Computed values

[HSE06] MgNi₂Se₂O₆Cl₂ in C2/m: maximum magnitude of the atomic-sphere moment μ(Ni) = 1.72 μ_B
[HSE06] MoF₃ in R3̄c: maximum magnitude of the atomic-sphere moment μ(Mo) = 1.75 μ_B; vs experiment: ordered moment 3 μB (rhombohedral VF3 type, for Mo, approximate, neutron diffraction)